Calculated properties

formula & space group & case & functional & remark & result & experimental value \\
\hline
IrRhHf$_{2}$ & Pmmn, #59 & - & DFT-r2SCAN & - & imaginary part of the interband dielectric function at 3 eV 11; imaginary part of the interband dielectric function at 5 eV 13 & - \\
NbGe$_{2}$ & I4/mmm, #139 & - & DFT-r2SCAN & - & ΔH$_{f}$ -0.24 eV/atom & NbGe2 (hexagonal, P6222): formation enthalpy -87.1 kJ/mol (298 K, derived from disproportionation temperature and thermodynamic data) \\
Al$_{2}$V$_{5}$H$_{2}$ & C2/m, #12 & - & DFT-r2SCAN & - & orbital-resolved DOS at E$_{F}$ for V 3d (eV⁻¹ per V atom) 0.86; orbital-resolved DOS at E$_{F}$ for Al 3p (eV⁻¹ per Al atom) 0.11; orbital-resolved DOS at E$_{F}$ for H 1s (eV⁻¹ per H atom) 0.011 & - \\
Li6O(PO4)Br & F-43m & - & DFT-r2SCAN & - & frequency of the strongest IR mode 506 cm-1; integrated IR intensity (strongest peak) 2810 km/mol; ΣI_IR 6564 km/mol; highest longitudinal-optic (LO) polar mode frequency 1084 cm-1 & - \\
NbAg$_{3}$Se$_{2}$S$_{2}$ & Cmm2, #35 & sulfur vacancy & r2SCAN+rVV10 with HSE06 band edges & - & acceptor level (0/-1) above E$_{v}$ 2.04 eV; acceptor level (0/-1) below E$_{c}$ 0.24 eV & - \\
KTi(SO4)2·H2O & P21/m, monoclinic & - & r2SCAN+U & - & d$_{NN}$(H–O) 0.97 Å; d$_{NN}$(S–O) 1.45 Å; d$_{NN}$(Ti–O) 2.01 Å; d$_{NN}$(K–O) 2.74 Å & - \\
C$_{24}$H$_{30}$Fe$_{4}$O$_{14}$ & P$\bar{1}$, #2 & - & r2SCAN+rVV10 & - & modulus of rigidity 16.3 GPa; Young's modulus of elasticity 40.9 GPa; transverse contraction ratio 0.26; crystallographic density D$_{x}$ 1.98 g/cc; bulk modulus under hydrostatic loading 24.4 GPa; universal anisotropy 3.0 & - \\
NbBSe & R$\bar{3}$m, #166 & two-dimensional crystal, 2-layer & MS-PBEl & doubtful & E$_{vac}$ − E$_{F}$ 4.87 eV & - \\
TcLa$_{4}$Cl$_{5}$ & C2/m, #12 & - & r2SCAN+rVV10 & - & Tc local moment -0.08 Bohr magnetons & - \\
Ag$_{3}$CuY$_{2}$ & P4mm, #99 & - & DFT-r2SCAN & - & L* value 76; CIE a* -2; CIELAB yellow-blue coordinate b* -1; CIELAB chroma 2 & - \\
CaSiPAs & I2$_{1}$2$_{1}$2$_{1}$, #24 & - & DFT-PBEsol & - & wavenumber of the lowest-lying optical phonon at the Brillouin zone centre (negative if imaginary) 59.46 cm-1 & - \\
CoAgCa$_{2}$N$_{2}$ & Pmmm, #47 & - & DFT-r2SCAN & - & electron effective mass along b 0.39 mₑ; conduction-band effective mass along a 0.60 mₑ; effective electron mass in the c direction 5.4 mₑ & - \\